crystal; space group; case; method; remark; result
triclinic ordered GeSe0.75S0.25; P-1; -; r²SCAN+D4; -; incompressibility 26 GPa
tetragonal Co2TaSi2; I4/mmm; -; MS2; doubtful: it includes the strain energy of another functional's geometry; E_f -0.39 eV/atom
monoclinic Pt2Ag5Au4; P2/m; -; r2SCAN; -; "N_5d(EF) of Pt in states/(eV·Pt atom) 0.50; N_4d(EF) of Ag in states/(eV·Ag atom) 0.036; N_5d(EF) of Au in states/(eV·Au atom) 0.11"
tetragonal SrEuTl2; P4/mmm; -; r2SCAN; -; "average Bader volume per Sr atom 22.1 Å3; average Bader volume per Eu atom 23.2 Å3; average Bader volume per Tl atom 42.0 Å3"
L12 CrCo3; Pm-3m; -; HISS; doubtful: the cell isn't fully relaxed; "DOS within ~0.4 eV of EF 0.352 states/eV per atom; degree of spin polarisation around EF -46.05 %; maximum local spin moment 3.118 μB"
CoSn; P213; -; r²SCAN+DMFT at 600 K with a fixed double counting; -; magnetic-ion contribution to the states at the poorer edge of the DMFT gap (0 if there is no gap or a wide band sets it) 0.00 %
trigonal BaIrSbO6; P312; (10-11) surface plane, top layer 2 O, then Sb and, on the other side, top layer 2 O, then Ir; r2SCAN; -; "mean specific surface energy 0.80 J/m^2; filled surface-state level above Ev 0.15 eV; mean direction-averaged surface stress (tensile positive) 0.5 N/m"
Nd7Th; Fm-3m; -; r²SCAN+rVV10; -; E_f 0.03 eV/atom
KMoO(PO4)Cl; P4/nmm; -; r²SCAN+U; elastically unstable; density 3.05 g/cm^3
monoclinic UPb2TeO8; P21/c; (0 0 1) surface plane, 11.9 Å thick film; r²SCAN+rVV10; -; VBM depth below vacuum 6.12 eV
orthorhombic FeNiAl12; Amm2; -; r2SCAN; -; density 3.52 g/cm^3
trigonal Li3Rh2Al4; P-3m1; -; r2SCAN; -; "N_4d(EF) of Rh in states/(eV·Rh atom) 0.47; N_3p(EF) of Al in states/(eV·Al atom) 0.46"
amorphous ZrO2 covered by largely disordered Zr3Cd, interfacial oxygen 7 nm⁻²; -; -; r2SCAN; "a learned potential made the glass; this method failed its lab check"; effective work function 3.590 eV
Au3Ag; Pmm2; -; WC; doubtful; DOS within ~0.2 eV of EF 0.314 states/eV per atom
monoclinic CaThI4Br2; C2; -; r²SCAN+D3(BJ); -; E_f -1.97 eV/atom
triclinic AuInSe2; P1; -; PET-OMAD-S (machine-learned potential); -; "GH 11.02 GPa; Hill Young's modulus EH 29.08 GPa; highest Gamma-point phonon wavenumber of the calculated cell 232.5 cm^-1; Hill-averaged Poisson ratio 0.319; longitudinal acoustic velocity (polycrystalline average) 2.334 km s⁻¹; shear sound speed (polycrystalline) 1.203 km s⁻¹"